DFT (r2SCAN) predicts that CdZn5SSe5 in Cm (under +3.6% shear between [001] and [010]) has a calculated min. direct gap of 1.721 eV.

DFT-PBEsol predicts that MgZn5SSe5 in Pm has a calculated min. direct gap of 1.438 eV.

Measurements on AgGaP2Se6 (α, orthorhombic, Pbca) find a band gap of 2.6 eV. r2SCAN+rVV10 predicts that AgGaP2Se6 in P-31c has a calculated min. direct gap of 0.975 eV.

ωB97X gives NaMgBN2 in I-4m2 a calculated min. direct gap of 8.545 eV.

hybrid DFT (HSE06) gives CsK2PO4 in I-42m (at 5 GPa) a calculated min. direct gap of 6.150 eV.

DD-r2SCANH+SOC gives ordered Al0.5Ga0.5NbO4 in Cm a calculated min. direct gap of 6.421 eV.

hybrid DFT (HSE06) gives ordered Ga0.2Al0.8As0.2Sb0.8 in R3m a calculated min. direct gap of 0.473 eV and a hole effective mass (harmonic mean over directions) of 0.172 m_e.

hybrid DFT (HSE06) gives Ba3Hf2O7 (barium hafnium oxide) in I4/mmm (under biaxial strain of +0.75% in the (100) plane) a calculated min. direct gap of 5.289 eV.

DFT (LDA) gives KAlSe2 (potassium aluminum selenide) in I-42d a calculated min. direct gap of 2.558 eV.

vdW-DF2 gives ordered InTa0.5Nb0.5O4 in P2 ((010) biaxial strain, ε_∥ = +1.5%, ε_⊥ = 0) a calculated min. direct gap of 3.307 eV.

DFT (r2SCAN) gives Ag2MgSiS4 in Pmn2_1 (at the lattice parameters of Ag2CdSiS4) a calculated min. direct gap of 2.068 eV.

DFT-PBEsol predicts that CdZn3Se3Te in Imm2 has a calculated min. direct gap of 0.480 eV.

SCAN gives Rb2Ga2SiGe in P-6m2 (+1% biaxial strain in the (0001) plane) a calculated min. direct gap of 0.235 eV.

DD-RSH-CAM predicts that CsPdO6Br in P312 has a calculated min. direct gap of 5.017 eV.

HLE17 gives Pb4SSe2Te in P4/mmm (-1% biaxial strain in the (001) plane) a calculated min. direct gap of 0.763 eV.

DFT (LDA) predicts that C6H4Br2O2S in Pc (under biaxial strain of -1% in the (001) plane) has a calculated min. direct gap of 2.916 eV.

DFT (LDA) gives PbGe2S2Se in Cmc2_1 (at the lattice parameters of PbSn2S2Se) a calculated min. direct gap of 1.205 eV.

DD-RSH-CAM predicts that SnH8 in I-4m2 (at 1 GPa) has a calculated min. direct gap of 8.603 eV.

GLLB-SC gives Ba2TlTaO6 (barium thallium tantalum oxide) in Fm-3m (+1.6% strain along [001], no Poisson relaxation) a calculated min. direct gap of 4.305 eV.

DFT (LDA) gives BaSrTe2 in P4/mmm a calculated min. direct gap of 1.575 eV.

DD-RSH-CAM+SOC gives Al2In4SbPAs4 in Cm a calculated min. direct gap of 0.857 eV.

DFT-PBEsol predicts that K2LiIrH6 (potassium lithium iridium hydride) in P-3m1 has a calculated min. direct gap of 3.293 eV.

hybrid DFT (HSE06) predicts that K2HSCl in P2_1/m has a calculated min. direct gap of 4.659 eV.

hybrid DFT (HSE06) gives Zn3S2Se in P6_3mc (at 4 gigapascals) a calculated min. direct gap of 3.058 eV.